1. BeMgTe2 (P-4m2), hole transport: r2SCAN+SOC peak relaxation-time-normalized power factor at 300 K with S at least 100 μV K⁻¹ in absolute value 5.0 ×10¹⁰ W/(m K² s), peak relaxation-time-normalized power factor at 600 K with S at least 100 μV K⁻¹ in absolute value 23 ×10¹⁰ W/(m K² s)
2. InZr2C MAX phase, hole transport: HSE06+SOC peak τ-scaled power factor σS²/τ at 900 K 3.5 ×10¹⁰ W/(m K² s)
3. GaScO3 (P63/mmc), hole transport: r2SCAN+SOC peak τ-scaled power factor σS²/τ at 600 K 43 ×10¹⁰ W/(m K² s), peak τ-scaled power factor σS²/τ at 900 K 67 ×10¹⁰ W/(m K² s)
4. BiAlPd2Zr2 (I-42d), n-type carriers: HSE06+SOC peak τ-scaled power factor σS²/τ at 300 K 11 ×10¹⁰ W/(m K² s), peak τ-scaled power factor σS²/τ at 600 K 29 ×10¹⁰ W/(m K² s), peak τ-scaled power factor σS²/τ at 900 K 50 ×10¹⁰ W/(m K² s)
5. Sb2TeS2 (R3m), hole transport: HSE06+SOC peak τ-scaled power factor σS²/τ at 300 K 25 ×10¹⁰ W/(m K² s), peak τ-scaled power factor σS²/τ at 600 K 63 ×10¹⁰ W/(m K² s), peak τ-scaled power factor σS²/τ at 900 K 96 ×10¹⁰ W/(m K² s)
6. K2AlF5 (P4/mmm), electrons: HSE06+SOC peak τ-scaled power factor σS²/τ at 300 K 3.4 ×10¹⁰ W/(m K² s), peak τ-scaled power factor σS²/τ at 600 K 9.3 ×10¹⁰ W/(m K² s), peak τ-scaled power factor σS²/τ at 900 K 17 ×10¹⁰ W/(m K² s)
7. Cu2AlBS4 (I-4), electrons: r2SCAN+SOC peak relaxation-time-normalized power factor at 300 K with S at least 100 μV K⁻¹ in absolute value 3.0 ×10¹⁰ W/(m K² s), peak relaxation-time-normalized power factor at 600 K with S at least 100 μV K⁻¹ in absolute value 29 ×10¹⁰ W/(m K² s)
8. cobalt phosphosulfide (CoPS) (Pbca), hole transport: HSE06+SOC peak τ-scaled power factor σS²/τ at 300 K 11 ×10¹⁰ W/(m K² s), peak τ-scaled power factor σS²/τ at 600 K 27 ×10¹⁰ W/(m K² s), peak τ-scaled power factor σS²/τ at 900 K 48 ×10¹⁰ W/(m K² s)
9. ordered Sr0.25Ca0.75S (Cmmm), n-type carriers: r2SCAN+SOC peak τ-scaled power factor σS²/τ at 300 K 11 ×10¹⁰ W/(m K² s), peak τ-scaled power factor σS²/τ at 600 K 30 ×10¹⁰ W/(m K² s), peak τ-scaled power factor σS²/τ at 900 K 55 ×10¹⁰ W/(m K² s)
10. cinnabar (mercury sulfide) (P3221), n-type carriers: r2SCAN+SOC peak τ-scaled power factor σS²/τ at 300 K 7.1 ×10¹⁰ W/(m K² s), peak τ-scaled power factor σS²/τ at 600 K 23 ×10¹⁰ W/(m K² s), peak τ-scaled power factor σS²/τ at 900 K 44 ×10¹⁰ W/(m K² s)
11. In3BF6 (Cmcm), hole transport: r2SCAN+SOC peak τ-scaled power factor σS²/τ at 300 K 9.1 ×10¹⁰ W/(m K² s), peak τ-scaled power factor σS²/τ at 600 K 18 ×10¹⁰ W/(m K² s), peak τ-scaled power factor σS²/τ at 900 K 26 ×10¹⁰ W/(m K² s)
12. M'-type terbium tantalate, n-type carriers: r2SCAN+SOC peak τ-scaled power factor σS²/τ at 300 K 10 ×10¹⁰ W/(m K² s), peak τ-scaled power factor σS²/τ at 600 K 21 ×10¹⁰ W/(m K² s), peak τ-scaled power factor σS²/τ at 900 K 27 ×10¹⁰ W/(m K² s)